First-principles data

Fm-3m barium telluride (100) deposited on I4/mmm Ca4As2O(001); r2SCAN+rVV10 with HSE06 band edges; valence band discontinuity ΔEv (positive if higher in BaTe): -0.79 eV; conduction band discontinuity ΔEc (positive if higher in BaTe): -0.61 eV
I-42d copper indium sulfide (110) deposited on P-4m2 Si3Ge(112) [diamond structure (110)]; r2SCAN+rVV10 with HSE06 band edges; valence band discontinuity ΔEv (positive if higher in CuInS2): -0.760 eV; conduction band discontinuity ΔEc (positive if higher in CuInS2): -0.397 eV
Pnma scandium aluminate (110) deposited on P2/c nickel tungstate (010); r2SCAN+rVV10 with HSE06 band edges; valence band discontinuity ΔEv (positive if higher in ScAlO3): -0.58 eV; conduction band discontinuity ΔEc (positive if higher in ScAlO3): 2.07 eV
P-4m2 CdZnTe2(112) [zincblende (110)] deposited on I-42d silver aluminum telluride (110), fit 2; r2SCAN+rVV10 with dielectric-dependent hybrid r2SCAN band edges (remark: not checked against measurements); valence band discontinuity ΔEv (positive if higher in CdZnTe2): 0.03 eV; conduction band discontinuity ΔEc (positive if higher in CdZnTe2): -0.45 eV
Pm-3m rubidium manganese fluoride (100) deposited on Fd-3m germanium(100); r2SCAN+rVV10 with HSE06 band edges; valence band discontinuity ΔEv (positive if higher in RbMnF3): -2.74 eV; conduction band discontinuity ΔEc (positive if higher in RbMnF3): 2.08 eV
P63/mmc molybdenum disulfide (0001) deposited on Pnma germanium monosulfide (100); r2SCAN+rVV10 with HSE06 band edges; valence band discontinuity ΔEv (positive if higher in MoS2): -0.54 eV; conduction band discontinuity ΔEc (positive if higher in MoS2): -0.78 eV
Cmce phosphorus(010) deposited on F-43m gallium antimonide (100); r2SCAN+rVV10 with HSE06 band edges; valence band discontinuity ΔEv (positive if higher in P): -0.19 eV; conduction band discontinuity ΔEc (positive if higher in P): -0.41 eV
R3m barium titanate (11-20) deposited on Pnnm indium monosulfide (010); r2SCAN+rVV10 with HSE06 band edges; valence band discontinuity ΔEv (positive if higher in BaTiO3): -2.50 eV; conduction band discontinuity ΔEc (positive if higher in BaTiO3): -0.72 eV
P63/mmc indium monoselenide (0001) deposited on Pm-3m barium stannate (100); r2SCAN+rVV10 with HSE06 band edges; valence band discontinuity ΔEv (positive if higher in InSe): 0.850 eV; conduction band discontinuity ΔEc (positive if higher in InSe): -0.613 eV
P42/mnm nickel fluoride (110) deposited on P-4m2 CdZnTe2(100) [zincblende (110)], fit 4; r2SCAN+rVV10 with HSE06 band edges; valence band discontinuity ΔEv (positive if higher in NiF2): -3.03 eV; conduction band discontinuity ΔEc (positive if higher in NiF2): 1.43 eV
Pm-3m LaAlO3(110) on Fm-3m Cs2ZrCl6(110); r2SCAN+rVV10 with HSE06 band edges; valence band discontinuity ΔEv (positive if higher in LaAlO3): 1.22 eV; conduction band discontinuity ΔEc (positive if higher in LaAlO3): 1.16 eV
Cmme Pb2OClF(111) deposited on P-3m1 CaCd2As2(0001); r2SCAN+rVV10 with HSE06 band edges; valence band discontinuity ΔEv (positive if higher in Pb2OClF): -2.53 eV; conduction band discontinuity ΔEc (positive if higher in Pb2OClF): -0.0954 eV